| compound | symmetry | experiment | theory | isochoric molar heat capacity at 50 K [J/(mol K)] | isochoric molar heat capacity at 100 K [J/(mol K)] | isochoric molar heat capacity at 200 K [J/(mol K)] | isochoric molar heat capacity at 298 K [J/(mol K)] | isochoric molar heat capacity at 600 K [J/(mol K)] | isochoric molar heat capacity at 1000 K [J/(mol K)] |
|---|---|---|---|---|---|---|---|---|---|
| 1T-ZrS2 | P-3m1 | heat capacity 68.8 J/(mol K) (298 K) | r²SCAN+rVV10 | 14.4 | 36.3 | 59.7 | 67.5 | 72.9 | 74.1 |
| H₈KN₃ | C222₁ | - | r²SCAN+rVV10 | 32 | 77 | 124 | 148 | 188 | 223 |